DFT results

Within r2SCAN+rVV10, Rb2NaAlSb2 [Ibam, No. 72] is found to have a formation enthalpy of -0.61 eV per atom.
Within r²SCAN, MnNi4Ga [C2/m, No. 12] is found to have a fractional change in magnetic moment per fractional change in volume of 0.89 and a bulk modulus of 182 GPa.
Within rigid-ion Morse (force field), TiSi3O8 [Immm] is found to have an isotropic shear modulus μ (Hill approximation) of 130.8 GPa, a Hill-averaged Young's modulus of 339.2 GPa, a mixing energy relative to TiO2 and SiO2 in the P42/mnm structure of 42.79 meV per atom, a Hill-averaged Poisson ratio of 0.297, a vL (polycrystal) of 10.56 km/s and a transverse wave speed cT in a polycrystalline solid of 5.678 km/s.
A boron vacancy in K3BAs2 [C2/c, No. 15] (under the most favorable growth conditions for the defect) was studied in r2SCAN+rVV10 with HSE06 band edges, where its formation energy in the +1 charge state with the Fermi level at the valence band maximum equals -0.09 eV, its formation energy in the 0 charge state with the Fermi level at the valence band maximum equals 0.00 eV, its formation energy in the -1 charge state with the Fermi level at the valence band maximum equals 1.67 eV and its formation energy in the -2 charge state with the Fermi level at the valence band maximum equals 4.39 eV.
Within r²SCAN, Zr2AgSi [Cmcm] is found to have a D_calc of 6.92 g/cm^3, a decomposition energy ΔEd (compound minus competing phases) of 125 meV per atom, an energy of cohesion of 5.22 eV per atom and a total DOS at the Fermi energy of 0.36 per eV per atom.
Within r2SCAN+rVV10, PbV2O6 [C2/m, No. 12] is found to have an effective electron mass in the b direction of 4.0 m0, an electron effective mass at 2° from the normal to the bc plane of 20 m0 and an electron m* at 2° relative to the c axis of 30 m0.
Within r2SCAN+rVV10 shifted to the HSE06 gap, C13H9CoN5O5 [C2/c, No. 15] is found to have a principal index of refraction at λ = 589 nm with vibration direction 28° from c of 1.54, a refractive index along the b axis at 589 nm of 1.90 and a 589 nm refractive index along an indicatrix axis inclined at 23° to a of 1.96.
Within r2SCAN+rVV10, EuAu3(CN)6·3H2O [P63/mcm] is found to have a bulk-to-shear modulus ratio of 3.68, a longitudinal wave velocity of 3.37 km/s, a S-wave velocity VS of 1.51 km/s, an average sound speed v_avg of 1.70 km/s, a θ_Debye of 215 K and an amorphous limit of the lattice thermal conductivity of 0.64 W m-1 K-1.
Within r²SCAN, MgCdSnO4 [Imma, No. 74] is found to have a stiffness coefficient c11 of 197 GPa, a stiffness coefficient c12 of 78.3 GPa, a stiffness coefficient c13 of 121 GPa, a stiffness coefficient c22 of 275 GPa, a stiffness coefficient c23 of 120 GPa and a stiffness coefficient c33 of 178 GPa.
Within r²SCAN, Cr2Ga [I4/mmm, No. 139] is found to have a mean atomic volume of 13.6 Å^3/atom.
C7H7LiO4 [P2_1/c, No. 14] was studied in HSE06, where its calculated electronic band gap equals 4.26 eV.
Within Boltzmann equation in PET-MAD, on a structure that the potential relaxed and DFT didn't, LiCu3Ge2O6 [R-3c] (temperature: 300) is found to have a κC/(κP + κC) at 300 K (phonon BTE, ML potential) of 3.00 %, a 4ph share of the total scattering rate of heat-carrying phonons at 300 K (phonon BTE with an ML potential) of 9.9 %, a phonon mean free path at 50% cumulative lattice thermal conductivity at 300 K (BTE, machine-learning potential) of 73.1 nm, a κL along a at 300 K (MLIP, BTE) of 13.46 W m-1 K-1 and a MLIP-BTE κl ∥ b at 300 K of 13.46 W m-1 K-1.
Within r2SCAN+rVV10, a film of monoclinic Bi2Se3O10 (11-1) on cubic zinc telluride (110) is found to have a work of separation of 0.29 J/m² and a smallest cross-interface atomic separation of 2.03 Å.
Within r²SCAN, Y2Cu2Ag [Cmmm] is found to have a stiffness coefficient c11 of 108 GPa, a stiffness coefficient c12 of 68.0 GPa, a stiffness coefficient c13 of 69.4 GPa, a stiffness coefficient c22 of 121 GPa, a stiffness coefficient c23 of 50.3 GPa and a stiffness coefficient c33 of 92.4 GPa.
Ag20Bi3RuF32 [I-4, No. 82] was studied in HSEsol, where its mean atomic volume equals 13.6 Å^3/atom.
Within r2SCAN, Reuss's bound at 300 K, zhangpeishanite (BaClF) is found to have a bulk modulus K of 43 GPa. Measurements on BaClF (P4/nmm) find a bulk modulus of 62 GPa.
RbF4 [P1, No. 1] was studied in r²SCAN, where its bulk modulus K equals 15 GPa.
Within HSE06, Ni4Fe4PdS8 [F-43m] is found to have a calculated electronic band gap of 0.00 eV.
Within r2SCAN with HSE06 band edges, substitutional nitrogen on the oxygen site in orthorhombic Ba2SiO4 [Pnma, No. 62] (4c lattice site at (0.49, 0.25, 0.58) in reduced coordinates) is found to have a zero-phonon line for electron capture in charge state 0 of 3.70 eV, a reorganisation energy λ for electron capture by a centre of charge 0 of 1.25 eV, a ⟨ħω⟩ (e⁻ capture, initial q = 0) of 58 meV, a HR factor S, lower limit (e⁻ capture, charge state 0) of 21.7 and a vertical emission energy for radiative electron capture by the 0 state of 2.45 eV.
Within r²SCAN, MnAl12 [Im-3, No. 204] is found to have a density of states at the Fermi energy of 0.29 per eV per atom.
Within r2SCAN with HSE06 band edges, a palladium vacancy in PdB2O4 [I-42d, No. 122] (position 4a, x/a = 0, y/b = 0, z/c = 0) (remark: further charges may be stable) is found to have a spectral width of the emission at T = 300 K (e⁻ capture, initial q = -1) of 0.45 eV.
Within r²SCAN, Ag5Au2Zn4 [C2/m, No. 12] is found to have an ε2^inter(0.5 eV) of 112, an ε2^inter(0.75 eV) of 48, an ε2^inter(1 eV) of 28, an ε2^inter(1.25 eV) of 21, an ε2^inter(1.5 eV) of 10 and an ε2^inter(2 eV) of 5.4.
K2TiSi6O15 [P-1] was studied in r²SCAN, where its formation energy relative to the convex hull equals 0.0 meV per atom, its energy of cohesion equals 6.20 eV per atom and its D_calc equals 2.78 g/cm^3. In experiments on it, the density is 2.754 g/cm³ (davanite, calculated from X-ray cell).
La3BiO2 [I4/mmm, No. 139] was studied in r²SCAN, where its reflectivity for light of wavelength 450 nm equals 38 %, its reflectivity for light of wavelength 550 nm equals 27 %, its reflectivity for light of wavelength 633 nm equals 18 % and its reflectivity for light of wavelength 650 nm equals 17 %.
Within optB88-vdW, ordered PbS0.625Se0.125Te0.25 [P2/m, No. 10] (remark: doubtful: it includes the strain energy of another functional's geometry) is found to have a formation enthalpy of -0.65 eV per atom.
AgRhF6 [P-1, No. 2] was studied in r²SCAN, where its effective density of states in the valence band at 300 K equals 1.7e+20 per cm³, its splitting between the top valence band and the next same-spin band equals 0.20 eV and its energy separation between the spin-up and spin-down valence-band maxima equals 0.32 eV.
FeSO4 [Pnma] was studied in AM05, where its calculated electronic band gap equals 0.00 eV.
Within PET-OMat-S (machine-learned potential), NiGa2Se4 [I-4, No. 82] is found to have a mean atomic volume of 24.1 Å^3/atom.
Within r2SCAN+U and HSE06, BaMgCrF7 [P2_1/c, No. 14] is found to have a vibrational frequency with the highest IR intensity of 513 cm-1, a maximum IR mode intensity of 543 km/mol, a summed IR intensity ΣI_IR of 2744 km/mol and a maximum polar-mode LO frequency ωLO of 639 cm-1.
Within TASK, Mg2CdBr6 [C2/m, No. 12] is found to have an electron effective mass of 0.71 m0.
Within r2SCAN+rVV10, ZnSnSbAs [Cc, No. 9] (absolute temperature 600 K) is found to have a median phonon mean free path for heat conduction of 110 nm, a median group velocity of heat-carrying phonons of 2.1 km/s and a median τph (heat carriers) of 45 ps.
SnP2S6 [R3, No. 146] was studied in r2SCAN+rVV10, corrected for spin-orbit coupling, where its formation enthalpy equals -0.37 eV per atom.